First-principles data

compound	symmetry	case	theory	coherence fraction κ_C/(κ_P + κ_C) at 300 K from r2SCAN BTE calculations with one element's mass modified [%]	Γ_4ph/Γ_total of heat-carrying phonons at 300 K (r2SCAN, BTE, mass of one element changed) [%]	mean free path Λ_50 at which the normalized cumulative κ_lat reaches 0.5 (r²SCAN BTE, one element's mass modified, T = 300 K) [nm]	BTE-calculated LTC along the a axis at 300 K using r2SCAN with one element assigned a different mass [W/(m·K)]	b-direction κ_ph at 300 K from the Peierls–Boltzmann equation at the r²SCAN level, with one element assigned a different atomic mass [W/(m·K)]	κ_L along c at 300 K (r2SCAN BTE, mass of one atomic species changed) [W/(m·K)]
Cd4 Hg1 S5	R3m	temperature: 300, mass of: Hg, mass: 112.4	Boltzmann equation in r2SCAN+rVV10, with Hg's mass set to 112.4	6.79	43.3	14.0	2.75	2.75	1.79